- tetragonal Ti3RhCu [I4mm, #107]: r2SCAN meta-GGA unit cell volume (10 atoms) 150.0 Å³
- tetragonal Pb3CGe2 [I-4m2, #119]: DFT (PBE) unit-cell volume (Z = 2) 337.2 Å³
- trigonal Ga4Te3Se [P3m1, #156]: PET-OMAD-S+D3(BJ) (machine-learned potential) unit cell volume 213.3 Å³, number of formula units Z 1
- tetragonal digallium pentatelluride [I4/m, #87]: PBEsol+D3(BJ)-ATM volume of the unit cell 392.8 Å³, number of atoms in the cell 14
- monoclinic Zn6S2SeTe3 [Cm, #8]: r2SCAN meta-GGA conventional cell volume 584.8 Å³, number of formula units Z 2
- Y5Pd2In4 [Pbam]: r2SCAN meta-GGA unit-cell volume (22 atoms) 536.6 Å³
- cubic Tl2AgBiCl6 [Fm-3m, #225]: DFT (PBEsol) volume of the conventional unit cell (40 atoms) 1169 Å³
- NaTl-type LiIn: r2SCAN meta-GGA volume of the conventional unit cell 318.1 Å³, number of atoms in the cell 16
- LaMn3Cr4O12 [Im-3]: r²SCAN+U unit cell volume 406.8 Å³, number of formula units Z 2
- monoclinic CuPtAg4 [C2/m, #12]: DFT (PBEsol) unit-cell volume (Z = 2) 186.2 Å³
- C40 tantalum digermanide: r2SCAN meta-GGA cell volume 144.3 Å³, number of formula units Z 3
- Ho2SbTe [P-6m2]: r²SCAN+rVV10 unit cell volume (Z = 1) 117.6 Å³
- tetragonal LaRh2NiB [P4/mmm, #123]: optB88-vdW unit cell volume (5 atoms) 75.59 Å³, volume per atom 15.12 Å³
- tetragonal Ti3Zn2Ge [P4/mmm, #123]: PET-OMat-S (machine-learned potential) volume of the conventional unit cell 93.63 Å³, number of formula units Z 1, volume per atom 15.60 Å³
- Al6N2P3As [P3m1]: r2SCAN meta-GGA unit-cell volume (Z = 1) 206.5 Å³
- cubic dilithium sulfide: revPBE cell volume V (12 atoms) 197.0 Å³
- tetragonal MgLaPd2 [P4/mmm, #123]: r²SCAN+SOC cell volume V (4 atoms) 80.91 Å³, volume per atom 20.23 Å³
- tetragonal Ni2PtMn [P4/mmm, #123]: r2SCAN meta-GGA unit-cell volume 50.22 Å³, number of formula units Z 1
- Sc2Ru4BCSi2 [Amm2]: PET-OMat-S (machine-learned potential) volume of the conventional unit cell 270.5 Å³, number of formula units Z 2
- SiTiN [Pmn21]: PET-OMat-S (machine-learned potential) unit cell volume (6 atoms) 73.98 Å³, volume per atom 12.33 Å³
- trigonal ScAl3SiC4 [P3m1, #156]: r2SCAN meta-GGA unit cell volume (9 atoms) 101.8 Å³
- tetragonal BaFe2Si2 [I4/mmm, #139]: r2SCAN meta-GGA unit cell volume 203.0 Å³, number of atoms in the cell 10
- rhombohedral SrMgCuGa [R3m, #160]: DFT-LDA unit cell volume (hexagonal axes, Z = 3) 270.5 Å³
- tetragonal ordered Sn0.5Ge0.5C [P-4m2, #115]: PET-MAD-S 1.6 (machine-learned potential) unit cell volume (4 atoms) 55.77 Å³
- orthorhombic CdHgZnTe3 [Imm2, #44]: Stillinger-Weber (force field) unit cell volume 382.8 Å³, number of formula units Z 2, volume per atom 31.90 Å³
- hexagonal Zr3Ir2RhAl3 [P-62m, #189]: DFT (PBEsol) cell volume 152.8 Å³, number of formula units Z 1
- Mn2TiS4 [C2/m]: DFT (PBEsol) volume of the unit cell 212.3 Å³, number of atoms in the cell 14
- monoclinic MnPdAs2O7 [C2/c, #15]: PBE+U cell volume V 671.4 Å³, number of formula units Z 4
- orthorhombic AlB3N4 [Imm2, #44]: PET-OMat-S+D3(BJ) (machine-learned potential) unit-cell volume 169.8 Å³, number of formula units Z 2
- tetragonal Mg2GeZnS4 [P4mm, #99]: DFT (PBEsol) unit cell volume 139.6 Å³, number of atoms in the cell 8
- IrO2 [Pbcn]: DFT (PBEsol) cell volume (Z = 4) 124.7 Å³
- tetragonal trilithium vanadate [I4/mmm, #139]: r2SCAN meta-GGA volume of the unit cell (Z = 2) 128.5 Å³